Computed values

Ba4FeO5 (Pmmm) / r2SCAN+U / magnetic moment per formula unit 0.00 μB
Na2FeGeO4 (Pmn21) / r2SCAN (remark: another spin order may be lower) / magnetic moment 4.01 μB per formula unit
Cu3Ta7O19 (No. 5) / r2SCAN+U / net magnetisation per formula unit 0.00 Bohr magnetons
YRu2B2 (No. 70) / r2SCAN / total magnetic moment 0.00 μB/formula unit
YInO3 (P63cm) / r2SCANh / net moment per formula unit 0.00 μB
V3Si5C8 (No. 156) / PBEsol (remark: another spin order may be lower) / magnetic moment per formula unit 0.93 μB
CoRu (No. 123) / r2SCAN (remark: another spin order may be lower) / net magnetic moment 1.68 μB per formula unit
Ti4FeCo (No. 65) / r2SCAN / total spin moment per formula unit 1.28 μB
Sr4TiO6 (No. 139) / r2SCAN / magnetic moment 0.00 μB/formula unit
Hf2Ag3 (No. 129) / r2SCAN / net magnetisation per formula unit 0.00 Bohr magnetons
CuBS2 (No. 33) / PBE / magnetic moment per formula unit 0.00 μB
MnIn (No. 221) / HSE06 (remark: not the ground state) / total spin moment 0.00 μB/formula unit
ScFe3Co2 (No. 191) / r2SCAN / net magnetic moment 10.69 μB per formula unit
SmMgGe (No. 129) / r2SCAN (remark: 4f moments left out) / magnetic moment per formula unit 0.86 μB
Hg2CdZnS4 (No. 115) / r2SCAN / net magnetic moment 0.00 μB per formula unit
AlGeO3 (No. 14) / HSE06 / magnetic moment per formula unit 0.00 μB
ZnInAlO4 (Cmcm) / r2SCAN / total spin moment 0.00 μB per formula unit
MgPtAl2 (No. 63) / r2SCAN / net magnetic moment 0.00 μB per formula unit
VFe6Si6 (No. 71) / r2SCAN (remark: the magnetic order is undecided) / total magnetic moment 0.00 μB per formula unit
Ga4O5 (No. 15) / HSE06 / net magnetisation per formula unit 0.00 Bohr magnetons
InGa2AlO6 (No. 15) / r2SCAN / total magnetic moment 0.00 μB/formula unit
RuIrCo2 (No. 12) / PBE (remark: doubtful; another spin order may be lower) / magnetic moment 2.50 μB per formula unit
AuScS2 (R-3m) / r2SCAN+rVV10 / magnetic moment 0.00 μB/formula unit
TlAl7Cr7HfSb8O48 (No. 5) / r2SCAN+U (remark: the magnetic order is undecided) / magnetic moment 14.00 μB per formula unit
Rb2CuAuSe4 (No. 136) / r2SCAN / net moment per formula unit 0.00 μB
Ca2CrO4 (No. 139) / PBE (remark: another spin order may be lower) / magnetic moment per formula unit 1.98 μB
antimony triselenide (No. 160) / rev-vdW-DF2 / net moment per formula unit 0.00 μB
KLaBiFeO6 (No. 12) / r2SCAN+U / net moment 0.00 μB/formula unit
TiTa3C2N2 (No. 166) / PBEsol / magnetic moment per formula unit 0.00 μB
LiBaTaO4 (No. 129) / r2SCAN / net magnetic moment 0.00 μB per formula unit
CdTi2S4 (No. 227) / r2SCAN / total magnetic moment per formula unit 2.00 μB
AlSiS (R-3m) / r2SCAN+rVV10 / net moment per formula unit 0.00 μB